DFT results

V2FeGe (space group P21/m); DFT-r2SCAN; states at the Fermi level: 0.51 per eV per atom
Sc2W2C3 (space group C2/m); DFT-r2SCAN; theoretical band gap with spin-orbit coupling: 0.00 eV
HfPt9Zn2 (space group P4/mmm); DFT-r2SCAN; field gradient's asymmetry (Hf): 0.00; field gradient Vzz (Zn): 0.29 ×10²¹ V/m²; field gradient's asymmetry (Zn): 0.00
CsCuSe (space group Cmcm), +2.4% [100] uniaxial strain; optPBE-vdW (remark: without LO-TO splitting); highest zone-center phonon: 313 cm-1
BaGaF5 (space group P212121), gallium self-interstitial (Ga_i), under the most favorable growth conditions for the defect; r2SCAN with HSE06 band edges (remark: further charges may be stable); formation energy with Fermi level at valence band top (charge +3): -11.48 eV; formation energy with Fermi level at valence band top (charge +2): -6.85 eV; formation energy with Fermi level at valence band top (charge +1): -2.22 eV
CuGaSiSe4 (space group I-4), electrons; r2SCAN + SOC; Seebeck coefficient at 300 K (doping 1e+18 per cm³): -319 μV/K; Seebeck coefficient at 300 K (doping 1e+19 per cm³): -147 μV/K; Seebeck coefficient at 300 K (doping 1e+20 per cm³): -79 μV/K; Seebeck coefficient at 300 K (doping 1e+21 per cm³): -37 μV/K
Nb6FeAl2 (space group P-62m); DFT-r2SCAN; resistivity times mean free path along worst axis: 35.5 ×10⁻¹⁶ Ω m²; spin polarisation of current: 9 %
Hf4AuSnN2 (space group P-6m2); DFT-r2SCAN; elastic constant (C11): 279 GPa; elastic constant (C12): 106 GPa; elastic constant (C13): 130 GPa; elastic constant (C33): 298 GPa; elastic constant (C44): 99.7 GPa